DFT results

TaRuPt4 in F-43m by DFT (PBEsol) -> formation energy per atom 0.01 eV/atom
HfZrTiSSe5 in P1 by LAK (remark: doubtful: it includes the strain energy of another functional's geometry) -> formation energy per atom -1.42 eV/atom
HoCdRhO$_4$ in Imma, no. 74 by r2SCAN meta-GGA -> formation energy per atom -2.04 eV/atom
InAl$_4$Sb$_3$As$_2$ in R3m, no. 160 by DFT (PBEsol) -> formation energy per atom -0.18 eV/atom
LaMnO4 in I41/amd by r2SCAN+U -> formation energy per atom -2.52 eV/atom
NiRuGa$_2$ in Fm$\bar{3}$m, no. 225 by r2SCAN meta-GGA -> formation energy per atom -0.35 eV/atom
Tb$_7$CoI$_{12}$ in R$\bar{3}$, no. 148 by r2SCAN+rVV10 -> formation energy per atom -1.42 eV/atom
SrFe$_2$Si$_2$ in Fddd, no. 70 by r2SCAN meta-GGA -> formation energy per atom -0.21 eV/atom
Ag2ZnRuO4 in C2/c by r2SCAN meta-GGA -> formation energy per atom -0.91 eV/atom
BaCaMgP$_2$ in Cmc2$_1$, no. 36 by r2SCAN meta-GGA -> formation energy per atom -1.27 eV/atom
HfV$_3$Ga$_2$C$_2$ in P3m1, no. 156 by mBEEF -> formation energy per atom -0.58 eV/atom
RbBiNiCl$_6$ in P312, no. 149 by r2SCAN+U+rVV10 -> formation energy per atom -1.34 eV/atom
Nb$_{18}$Ga$_{11}$Sn in C2, no. 5 by r2SCAN meta-GGA -> formation energy per atom -0.41 eV/atom
Mg$_6$Sb$_3$P in Ia$\bar{3}$, no. 206 by r2SCAN+rVV10 -> formation energy per atom -0.54 eV/atom
LaMgAl$_{11}$O$_{19}$ in P6$_3$mc, no. 186 by r2SCAN meta-GGA -> formation energy per atom -3.35 eV/atom
C34H24Te2 in C2/c by DFT-LDA (remark: doubtful: it includes the strain energy of another functional's geometry) -> formation energy per atom 0.09 eV/atom
TiAlGe in Cmcm by r2SCAN meta-GGA -> formation energy per atom -0.45 eV/atom
Zn$_2$GeO$_4$ in R$\bar{3}$, no. 148 by r2SCAN meta-GGA -> formation energy per atom -1.75 eV/atom
C$_8$H$_{12}$N$_2$O$_3$ in P2$_1$, no. 4 by r2SCAN+rVV10 -> formation energy per atom -0.35 eV/atom
AgIn$_3$Sn in Fmmm, no. 69 by r2SCAN meta-GGA -> formation energy per atom 0.08 eV/atom
C$_{22}$H$_{40}$N$_2$O$_4$ in P$\bar{1}$, no. 2 by r2SCAN+rVV10 -> formation energy per atom -0.27 eV/atom
Ti$_4$FeSb$_2$ in I4/mcm, no. 140 by r2SCAN meta-GGA -> formation energy per atom -0.46 eV/atom
RbKBr2 in R-3m by DFT (PBEsol) -> formation energy per atom -1.85 eV/atom
SrTa$_2$Nb$_2$O$_6$ in P4/mmm, no. 123 by r2SCAN meta-GGA -> formation energy per atom -2.66 eV/atom
Cd2HgS2Te in Imm2 by HSE06 hybrid DFT -> formation energy per atom -0.55 eV/atom
Hg3PaSe2F6 in C2/m by r2SCAN+rVV10 -> formation energy per atom -2.31 eV/atom
LaMg$_2$N$_2$ in P$\bar{3}$m1, no. 164 by r2SCAN meta-GGA -> formation energy per atom -0.93 eV/atom
Sr$_2$In$_6$Cd in P$\bar{3}$m1, no. 164 by r2SCAN meta-GGA -> formation energy per atom -0.41 eV/atom
AlLa$_2$ScSe$_6$ in Fm$\bar{3}$m, #225 by r2SCAN meta-GGA -> formation energy per atom -1.59 eV/atom
Hg$_3$MgSTe$_3$ in R3m, no. 160 by SG4 -> formation energy per atom -0.24 eV/atom
BaTa$_2$Se$_4$ in Pmm2, no. 25 by r2SCAN+rVV10 -> formation energy per atom -1.31 eV/atom
Ta$_2$Ir$_5$Si in P$\bar{6}$2m, no. 189 by r2SCAN meta-GGA -> formation energy per atom -0.72 eV/atom